DFT results

crystal; space group; theory; result
Ca-Ag compound Ca3Ag2; P4/mbm, #127; r²SCAN; bulk modulus B 34 GPa
Mg-Ga-Sn compound Mg8Ga3Sn3; P-1, #2; r²SCAN; heat of formation -0.06 eV/atom